Task: estimate the DFT-HSE06 result for Cl as an interstitial at the interface of PtSi(110) on Si0.5Ge0.5(111) (1.25×10¹⁴ per cm²) (remark: the Fermi level reaches a band edge; a lone dopant may differ; an idealized interface; the same calculation in r2SCAN failed its lab check).
Answer: n-type SBH modulation by the interfacial dopant, relative to the undoped contact -0.12 eV

Q: What does DFT-r2SCAN give for C_N at the Pt(001)/GaN(0001) interface (sheet concentration of 0.71×10¹⁴ atoms/cm²) (remark: an idealized interface; this method failed its lab check on Si and Ge)?
A: The n-type SBH modulation by the interfacial dopant, relative to the undoped contact is 0.00 eV.

Task: estimate the DFT-r2SCAN result for W_Ti at the TiN(001)/Si(001) interface (sheet concentration of 0.67×10¹⁴ atoms/cm²) (remark: an idealized interface; this method failed its lab check).
Answer: n-type SBH modulation by the interfacial dopant, relative to the undoped contact -0.01 eV

Task: estimate the DFT-HSE06 result for Al in place of Si at the interface of WSi2(110) on Si(111) (1.95×10¹⁴ per cm²) (remark: an idealized interface; the same calculation in r2SCAN failed its lab check).
Answer: n-type SBH modulation by the interfacial dopant, relative to the undoped contact 0.25 eV